According to PBEsol+DMFT, Mo3Al4 [I4/mmm, tetragonal] has a coefficient of the T-linear term in the electronic heat capacity of 12.628 mJ/(mol K²).
At the DFT-r2SCAN level, BaMg4GeSi2 [P4/mmm, tetragonal] shows an E_above_hull of 0.0 meV per atom, an E_coh of 3.16 eV atom⁻¹, a total DOS at the Fermi energy of 0.09 per eV per atom, a Sommerfeld parameter γ from the bare DOS at EF of 1.76 mJ/(mol K²) and a density of 3.28 g/cm³.
According to DFT-r2SCAN, Ba2SnN2 [Cmce, orthorhombic] has an E_above_hull of 137 meV per atom, an E_coh of 3.99 eV atom⁻¹, a total DOS at the Fermi energy of 0.07 per eV per atom, a Sommerfeld parameter γ from the bare DOS at EF of 0.75 mJ/(mol K²), a density of 5.87 g/cm³ and a formation enthalpy with spin-orbit coupling of -0.609 eV atom⁻¹.
According to DFT-r2SCAN, AlB2-type gadolinium diboride (GdB2) has an E_above_hull of 64 meV per atom, an E_coh of 5.99 eV atom⁻¹, a total DOS at the Fermi energy of 0.42 per eV per atom, a Sommerfeld parameter γ from the bare DOS at EF of 2.97 mJ/(mol K²) and a density of 7.96 g/cm³. Experiment gives it a density of 7.92 g/cm³ (hexagonal).
At the PBEsol+DMFT level, V2Sn [I4/mmm, tetragonal] ((100) plane strained biaxially by +2%, remaining dimensions unchanged) shows a coefficient of the T-linear term in the electronic heat capacity of 6.534 mJ/(mol K²).
According to DFT-r2SCAN, La2CoAgZn [P4/mmm, tetragonal] has an E_above_hull of 106 meV per atom, an E_coh of 3.53 eV atom⁻¹, a total DOS at the Fermi energy of 0.55 per eV per atom, a Sommerfeld parameter γ from the bare DOS at EF of 6.45 mJ/(mol K²) and a density of 6.77 g/cm³.
At the r2SCAN+rVV10 level, La8AsTe4S3 [R-3m, rhombohedral] shows an E_above_hull of 5 meV per atom, an E_coh of 5.60 eV atom⁻¹, a total DOS at the Fermi energy of 0.37 per eV per atom, a Sommerfeld parameter γ from the bare DOS at EF of 13.8 mJ/(mol K²), a density of 6.23 g/cm³ and a formation enthalpy with spin-orbit coupling of -2.086 eV atom⁻¹.
According to r2SCAN+rVV10, Ga2BiAs [I-42d] has an E_above_hull of 33 meV per atom, an E_coh of 3.10 eV atom⁻¹, a total DOS at the Fermi energy of 0.001 per eV per atom, a Sommerfeld parameter γ from the bare DOS at EF of 0.012 mJ/(mol K²), a density of 6.60 g/cm³ and a formation enthalpy with spin-orbit coupling of -0.170 eV atom⁻¹.
At the DFT-r2SCAN level, InZr3F15 [R-3c, rhombohedral] shows a heat capacity at constant volume (50 K) of 59 J/(mol K), a heat capacity at constant volume (100 K) of 173 J/(mol K), a heat capacity at constant volume (200 K) of 327 J/(mol K), a heat capacity at constant volume (298 K) of 393 J/(mol K), a heat capacity at constant volume (600 K) of 450 J/(mol K) and a heat capacity at constant volume (1000 K) of 466 J/(mol K).
At the r2SCAN+rVV10 level, Y4P2Te [R-3m, rhombohedral] shows an E_above_hull of 62 meV per atom, an E_coh of 5.40 eV atom⁻¹, a total DOS at the Fermi energy of 0.41 per eV per atom, a Sommerfeld parameter γ from the bare DOS at EF of 6.79 mJ/(mol K²), a density of 4.86 g/cm³ and a formation enthalpy with spin-orbit coupling of -1.543 eV atom⁻¹.
At the DFT-r2SCAN level, Cu2MnCr3Se8 [R-3m] shows a heat capacity at constant volume (50 K) of 92 J/(mol K), a heat capacity at constant volume (100 K) of 217 J/(mol K), a heat capacity at constant volume (200 K) of 305 J/(mol K), a heat capacity at constant volume (298 K) of 328 J/(mol K), a heat capacity at constant volume (600 K) of 344 J/(mol K) and a heat capacity at constant volume (1000 K) of 347 J/(mol K).
At the PBEsol+DMFT level, Zr2Ir3Ni3 [Pmmm, orthorhombic] shows a coefficient of the T-linear term in the electronic heat capacity of 21.984 mJ/(mol K²).
According to DFT-r2SCAN, Ag3IrI2F6 [C2/m, monoclinic] has an E_above_hull of 0.0 meV per atom, an E_coh of 3.15 eV atom⁻¹, a total DOS at the Fermi energy of 0.14 per eV per atom, a Sommerfeld parameter γ from the bare DOS at EF of 4.1 mJ/(mol K²), a density of 6.14 g/cm³ and a formation enthalpy with spin-orbit coupling of -1.199 eV atom⁻¹.
At the DFT-r2SCAN level, Hf2Fe5AlB2 [P4/mbm, tetragonal] shows an E_above_hull of 164 meV per atom, an E_coh of 5.51 eV atom⁻¹, a total DOS at the Fermi energy of 0.61 per eV per atom, a Sommerfeld parameter γ from the bare DOS at EF of 14.5 mJ/(mol K²), a density of 9.81 g/cm³ and a formation enthalpy with spin-orbit coupling of -0.313 eV atom⁻¹.
According to DFT-r2SCAN, Sr2PtRuO6 [C2/m, monoclinic] has a phonon contribution to the entropy (T = 50 K) of 18 J/(mol K), a phonon contribution to the entropy (T = 100 K) of 63 J/(mol K), a phonon contribution to the entropy (T = 200 K) of 153 J/(mol K), a phonon contribution to the entropy (T = 298 K) of 226 J/(mol K), a phonon contribution to the entropy (T = 600 K) of 379 J/(mol K) and a phonon contribution to the entropy (T = 1000 K) of 501 J/(mol K).
According to DFT-r2SCAN, Ca3Ag8Al [R3m] has an E_above_hull of 77 meV per atom, an E_coh of 2.91 eV atom⁻¹, a total DOS at the Fermi energy of 0.40 per eV per atom, a Sommerfeld parameter γ from the bare DOS at EF of 11.3 mJ/(mol K²) and a density of 6.68 g/cm³.